First-principles data

crystal, space group, theory, frequency of the highest optical mode at Γ in the computed cell [cm⁻¹]
F1 I1 Rb1, "I4/mmm, No. 139", PET-MAD-S 1.6 (machine-learned potential), 280.2
fluorite-type BaBr₂, "Fm3̄m, No. 225", vdW-DF, 122.1
Ba2 Ca2 Cd1 S6 Zn1, "Amm2, No. 38", PET-OMat-S (machine-learned potential), 302.5
cubic perovskite LaAlO₃, -, GGA-PBEsol, 780.4